Within r²SCAN, PbB4S7 (Pmn21) is found to have a volume of the unit cell (Z = 2) of 392.2 Å³.
Within CHGNet 0.3.0+D3(BJ) (machine-learned potential), CNH₆F (No. 160) is found to have a volume of the unit cell (hexagonal axes, 27 atoms) of 217.5 Å³.